We ran r²SCAN+rVV10 on Mo2S3Ta2Te5 (P3m1) and found that its unit cell volume is 279.7 Å³ and its number of formula units Z is 1.
When Ni3Ru (I4/mmm) is calculated with AM05, the volume of the conventional unit cell (Z = 2) is 88.33 Å³ and the volume per atom is 11.04 Å³.
When zinc-blende GaSb (F-43m) is calculated with rev-vdW-DF2, the unit cell volume is 240.9 Å³ and the number of formula units Z is 4.
When S4TaTe4W3 (Pm) is calculated with rev-vdW-DF2, the unit cell volume is 266.6 Å³, the number of atoms in the cell is 12 and the volume per atom is 22.22 Å³.
When At2Ca7H12 (P-6) is calculated with DFT (r2SCAN), the unit-cell volume (Z = 1) is 317.1 Å³.
We ran AM05 on Nd3Te4 (I-43d) and found that its unit cell volume (Z = 4) is 828.5 Å³ and its volume per atom is 29.59 Å³.
We ran SevenNet-0 (machine-learned potential) on Mg6ZnSn (P4/mmm) and found that its unit cell volume is 173.0 Å³, its number of formula units Z is 1 and its volume per atom is 21.62 Å³.
When BaGe2O6Pb (P4/mmm) is calculated with MACE-MPA-0 (machine-learned potential), the cell volume V is 123.1 Å³ and the number of atoms in the cell is 10.
We ran DFT (r2SCAN) on Ge3N8Sn3 (C2) and found that its unit cell volume is 365.1 Å³ and its number of formula units Z is 2.
We ran TPSS on PbSiAs2 (I-42d) and found that its conventional cell volume (Z = 4) is 396.8 Å³ and its volume per atom is 24.80 Å³.
We ran DFT-PBEsol on ilmenite-type MnO3Sn (R-3) (remark: not the ground state) and found that its volume of the unit cell (hexagonal axes, Z = 6) is 359.1 Å³.
We ran SOGGA on Al3Ge3Ni4Ru2 (I4/mmm) and found that its cell volume (Z = 2) is 295.1 Å³.
When Cd2SSe3Te6Zn8 (Pm) is calculated with Stillinger-Weber (force field), the volume of the unit cell is 532.5 Å³, the number of formula units Z is 1 and the volume per atom is 26.62 Å³.
When ordered GaP0.6As0.4 (R3m) is calculated with DFT-PBEsol, the volume of the unit cell (hexagonal axes, 30 atoms) is 632.5 Å³.
We ran MACE-MPA-0 (machine-learned potential) on AlCu3Ti (Cmcm) and found that its conventional cell volume (20 atoms) is 266.9 Å³.
When Ge2HfTaV2 (Cmcm) is calculated with DFT (r2SCAN), the unit cell volume (24 atoms) is 378.0 Å³.
When La3P2S (C2/m) is calculated with SevenNet-0 (machine-learned potential), the volume of the unit cell is 325.2 Å³ and the number of atoms in the cell is 12.
When WNi4 (I4/m) is calculated with DFT (r2SCAN), the conventional cell volume (Z = 2) is 113.5 Å³.
When ordered Ba0.75Sr0.25O (Pm-3m) is calculated with DFT (r2SCAN), the unit-cell volume (8 atoms) is 163.0 Å³.
When AsBe2CaP (I4mm) is calculated with hybrid DFT (HSE06), the unit cell volume (Z = 2) is 164.6 Å³ and the volume per atom is 16.46 Å³.
We ran DFT (r2SCAN) on Pt2Si3 (P63/mmc) and found that its volume of the unit cell is 159.1 Å³ and its number of atoms in the cell is 10.
We ran vdW-DF-C09 on L11 CoPt (R-3m) and found that its conventional cell volume (hexagonal axes) is 78.81 Å³, its number of formula units Z is 3 and its volume per atom is 13.14 Å³.
When Al3PAs2 (P63mc) is calculated with PET-OMAD-S+D3(BJ) (machine-learned potential), the unit cell volume (Z = 2) is 257.3 Å³ and the volume per atom is 21.44 Å³.
We ran MS0 on Fe3Ni (P4/mmm) and found that its unit cell volume is 45.68 Å³ and its number of atoms in the cell is 4.
We ran HISS on RhTi3 (Pm-3n) and found that its unit cell volume (Z = 2) is 123.5 Å³ and its volume per atom is 15.44 Å³.
We ran DFT-PBEsol on AsPPbZn (P3m1) and found that its unit-cell volume is 98.87 Å³ and its number of atoms in the cell is 4.
When AsRbZn (P63/mmc) is calculated with DFT-PBE, the cell volume V is 176.6 Å³ and the number of atoms in the cell is 6.
When F3Tl2 (P21/c) is calculated with r²SCAN+rVV10, the cell volume V is 391.0 Å³ and the number of atoms in the cell is 20.
We ran DFT-PBEsol on GaInMgO4 (R3m) and found that its cell volume (hexagonal axes, 21 atoms) is 245.2 Å³.
When cubic CZr2 is calculated with DFT (r2SCAN), the unit cell volume is 838.1 Å³ and the number of formula units Z is 16.
We ran DFT-PBEsol on CoIr3 (Pm-3m) and found that its volume of the conventional unit cell (Z = 1) is 52.67 Å³.
We ran PET-OMAD-S (machine-learned potential) on β-NNb2 (P-31m) and found that its volume of the unit cell is 118.9 Å³ and its number of formula units Z is 3.